Calculated properties

Cu2AlBSe4 (space group I-4); HSE06 hybrid DFT; theoretical least direct gap: 2.64 eV; theoretical band gap with spin-orbit coupling: 2.61 eV
TlBaVSe₄ (space group P2₁/m); r²SCAN+rVV10; theoretical least direct gap: 1.40 eV; theoretical band gap with spin-orbit coupling: 1.25 eV